Calculated properties

Compound & Symmetry & Case & Theory & Result & experiment \\
\hline
Cs2CaHgCl6 & Fm-3m & - & r2SCAN+rVV10 & energy above hull 15 meV/atom; cohesive energy 3.32 eV/atom; density 3.95 g/cm³; formation energy with spin-orbit coupling -2.078 eV/atom & - \\
tetragonal TiBe12 & - & - & r²SCAN & bulk modulus 129 GPa & bulk modulus = 123 GPa \\
CsW(PO4)2 & C2/m & - & r2SCAN+U & electron density of states mass 6.1 m_e; effective density of conduction states at 300 K 3.8e+20 per cm³; distance to the next conduction band of its spin 0.08 eV; hole mass 21 m_e; hole density of states mass 16 m_e; effective density of valence states at 300 K 1.7e+21 per cm³ & - \\
Nb2IrPtSi2 & P21/c & m/n superlattice, m = 2, n = 2 & HSE06 & energy of formation -1.00 eV per atom & - \\
ZrW2TiC4 & C2/m & - & PET-OMAD-S (machine-learned potential) & energy of formation -0.50 eV per atom & - \\
B-V2O5 & - & - & r²SCAN & static permittivity 91.2 & V2O5 (Pmmn): static permittivity = 14 \\
RbNaInCl3 & P21/m & - & r2SCAN+rVV10 & energy above hull 111 meV/atom; cohesive energy 3.16 eV/atom; density 2.78 g/cm³ & - \\
KTmCl4 & C2/c & - & r2SCAN+rVV10 & distance to the next valence band 0.00 eV & - \\
Tb3Cu4Ge4 & Immm & - & r²SCAN & bulk modulus 108 GPa & - \\
BiCrGeO6 & P42nm & 600 K & r2SCAN+U & median free path (heat carriers) 34 nm; median speed (heat carriers) 3.4 km/s; median lifetime (heat carriers) 9.0 ps & - \\
Rb4SnO4 & P-1 & - & r²SCAN & strongest infrared line 577 cm-1; strongest infrared line's intensity 521 km/mol; total infrared intensity 3021 km/mol; highest polar longitudinal frequency 647 cm-1 & - \\
CaI2(0001) [P-3m1] covered by Al(100) [Fm-3m], fit 2 & - & - & r2SCAN+rVV10 & shortest distance across 3.78 Å; interface dipole 0.274 eV & - \\